Simulation summary

According to r2SCAN+rVV10 with HSE06 band edges, MoSSe on WSe2 has a conduction band offset ΔEc (positive if lower in the bottom layer) of -0.122 eV.
According to r2SCAN+rVV10 with HSE06 band edges, monolayer In2Se3-tet stacked on monolayer MgPSe3 has a conduction band offset ΔEc (positive if lower in the bottom layer) of -0.433 eV.
According to r2SCAN+rVV10 with HSE06 band edges, monolayer WTe2 stacked on monolayer MoTe2 has a conduction band offset ΔEc (positive if lower in the bottom layer) of 0.0901 eV.
According to r2SCAN+rVV10 with HSE06 band edges, monolayer GaS stacked on monolayer arsenene has a conduction band offset ΔEc (positive if lower in the bottom layer) of 0.00797 eV.
At the r2SCAN+rVV10 with HSE06 band edges level, monolayer GaSe stacked on monolayer MgPSe3 shows a conduction band offset ΔEc (positive if lower in the bottom layer) of 0.202 eV.
At the r2SCAN+rVV10 with HSE06 band edges level, monolayer PtSeTe stacked on monolayer MoSTe shows a conduction band offset ΔEc (positive if lower in the bottom layer) of -0.347 eV.
At the r2SCAN+rVV10 with HSE06 band edges level, monolayer WTe2 stacked on monolayer HfSeS (remark: unreliable, as it has next to no gap) shows a conduction band offset ΔEc (positive if lower in the bottom layer) of 1.050 eV.
According to r2SCAN+rVV10 with HSE06 band edges, monolayer MoTeSe stacked on monolayer HfS2 has a conduction band offset ΔEc (positive if lower in the bottom layer) of 0.643 eV.